DFT results

When holes in LaAg3Se3 (space group R-3) is calculated with r²SCAN + SOC, the peak τ-scaled power factor σS²/τ at 300 K is 9.1 ×10¹⁰ W/(m K² s), the peak τ-scaled power factor σS²/τ at 600 K is 22 ×10¹⁰ W/(m K² s) and the peak τ-scaled power factor σS²/τ at 900 K is 30 ×10¹⁰ W/(m K² s).
When hydrogen at an interstitial site in ZrTa2O7 (space group Cm, #8) is calculated with r²SCAN, against HSE06's band edges, the donor ionisation energy (EC − ED) is 0.64 eV, the deepest defect transition level, from the nearer of the VBM and CBM is 0.64 eV, the EA − EV is 3.78 eV and the E_f(H_i⁺) at the VBM referenced to H2(g) is -2.11 eV.
When the cubic gallium arsenide (110)/CsCl-type thallium chloride (110) interface is calculated with r²SCAN+rVV10, the work per unit area to separate the interface into two free surfaces is 0.483 J m⁻², the shortest interatomic distance across the interface is 2.47 Å and the interface dipole potential step ΔV is 1.26 eV.
We ran r²SCAN + SOC on conduction electrons in BiAlO3 (space group Pmc21, #26) and found that its S (600 K, doping 1e+18 cm⁻³) is -534 uV/K, its S (600 K, doping 1e+19 cm⁻³) is -337 uV/K, its S (600 K, doping 1e+20 cm⁻³) is -155 uV/K and its S (600 K, doping 1e+21 cm⁻³) is -44 uV/K.